According to HSE06, K3ClBr2 (No. 164) has a cell volume V (Z = 1) of 211.6 Å³.